[r2SCAN+rVV10 shifted to the HSE06 gap] triclinic C16H24N6O8 in P-1: principal refractive index at 589 nm (46° from a) = 1.50, 589 nm refractive index along an indicatrix axis inclined at 34° to b = 1.78, refractive index at 589 nm at 34° to the c axis = 1.82
[TM] cubic AlAgPtRh in F-43m, at 5 GPa: mean atomic volume = 14.6 Å^3/atom
[r2SCAN + SOC] chalcopyrite InGaP2 in I-42d: 900 K conductivity-to-relaxation-time ratio (undoped) = 0.00032 ×10¹⁸ per Ω m s
[HSE06] orthorhombic BiLi2Fr in Pmmn: calculated smallest valence-to-conduction band separation at the same k-point = 0.58 eV, calculated fundamental gap including spin–orbit effects = 0.23 eV, calculated smallest same-k valence-to-conduction gap with SOC = 0.27 eV